{"compound": "FeCo₂Ni₉", "space_group": "#123", "method": "EAM (force field)", "volume of the conventional unit cell (Z = 1) [Å³]": 132.0, "volume per atom [Å³]": 11.00}
{"compound": "Cu₇Ga", "space_group": "#225", "method": "r2SCAN", "cell volume V [Å³]": 377.3, "number of atoms in the cell": 32, "volume per atom [Å³]": 11.79}
{"compound": "RbLiCaSe₂", "space_group": "#119", "method": "PBEsol", "unit cell volume (Z = 2) [Å³]": 297.8}
{"compound": "K₂YAuTe₃", "space_group": "#194", "method": "PBE", "conventional cell volume [Å³]": 492.2, "number of atoms in the cell": 14}
{"compound": "TlAg₆Te₃", "space_group": "#173", "method": "PBE", "unit cell volume (Z = 2) [Å³]": 508.2}
{"compound": "Ti₇Co", "space_group": "#229", "method": "HSE06", "unit cell volume (16 atoms) [Å³]": 253.3}
{"compound": "TiCu₂Zn", "space_group": "#225", "method": "r2SCAN", "unit cell volume (16 atoms) [Å³]": 209.0, "volume per atom [Å³]": 13.06}
{"compound": "Cu₃NiO₆", "space_group": "#65", "method": "r²SCAN+U", "cell volume (20 atoms) [Å³]": 195.2}
{"compound": "TiNi₂Zn₃", "space_group": "#227", "method": "r2SCAN", "unit cell volume [Å³]": 1288, "number of formula units Z": 16}
{"compound": "LaCu₂Ge₂", "space_group": "#139", "method": "r2SCAN", "cell volume V (10 atoms) [Å³]": 180.7}
{"compound": "CrNi₄", "space_group": "#87", "method": "SevenNet-0 (machine-learned potential)", "unit cell volume [Å³]": 108.7, "number of atoms in the cell": 10}
{"compound": "Na₂SrO₂", "space_group": "#164", "method": "HSE06", "volume of the unit cell (Z = 1) [Å³]": 75.31}
{"compound": "BaIn₂Te₂Se₂", "space_group": "#66", "method": "r²SCAN+rVV10", "volume of the unit cell [Å³]": 972.4, "number of formula units Z": 4, "volume per atom [Å³]": 34.73}
{"compound": "Ba₂RuNbO₆", "space_group": "#123", "method": "PBE", "cell volume (Z = 1) [Å³]": 136.0, "volume per atom [Å³]": 13.60}
{"compound": "copper dioxide (CuO₂)", "space_group": "#63", "method": "rev-vdW-DF2", "unit cell volume [Å³]": 112.3, "number of formula units Z": 4, "volume per atom [Å³]": 9.354}
{"compound": "MoO3", "space_group": "P63", "method": "r2SCAN", "volume of the unit cell [Å³]": 97.68, "number of formula units Z": 2, "volume per atom [Å³]": 12.21}